Simulation summary

Cu3TaTe3Se (R3m), temperature: 600, bands: hse06, carriers: holes, doping: 19 by AMSET without the carriers' screening of phonons (r²SCAN's bands fitted to HSE06's, with spin-orbit coupling) => mobility of holes at 600 K by AMSET 262 cm²/(V s), mobility of holes at 600 K by AMSET along the second-best axis 297 cm²/(V s), share of polar phonons in the pure crystal's scattering of holes at 600 K 90 %, rate at which polar phonons scatter holes in the pure crystal at 600 K 12.4 per ps, mobility with 10¹⁹ holes per cm³ at 600 K by AMSET 113 cm²/(V s), conductivity with 10¹⁹ holes per cm³ at 600 K by AMSET 181 S/cm
chalcopyrite CuGaS2 by AMSET without the carriers' screening of phonons (r²SCAN's bands fitted to HSE06's, with spin-orbit coupling) => mobility of holes at 600 K by AMSET 16 cm²/(V s), peak power factor with holes at 600 K by AMSET 23.0 μW/(cm K²), Seebeck coefficient with 10¹⁹ holes per cm³ at 600 K by AMSET 463 μV/K, peak figure of merit with holes at 600 K for an assumed lattice 0.71, mobility of holes at 600 K by AMSET along the second-best axis 15 cm²/(V s), rate at which polar phonons scatter holes in the pure crystal at 600 K 102.9 per ps
Cu2BeSiTe4 (I-4), temperature: 600, bands: hse06, carriers: holes, doping: 19 by AMSET without the carriers' screening of phonons (r²SCAN's bands fitted to HSE06's, with spin-orbit coupling) => mobility of holes at 600 K by AMSET 206 cm²/(V s), mobility of holes at 600 K by AMSET along the second-best axis 198 cm²/(V s), share of polar phonons in the pure crystal's scattering of holes at 600 K 87 %, rate at which polar phonons scatter holes in the pure crystal at 600 K 17.5 per ps, mobility with 10¹⁹ holes per cm³ at 600 K by AMSET 108 cm²/(V s), conductivity with 10¹⁹ holes per cm³ at 600 K by AMSET 173 S/cm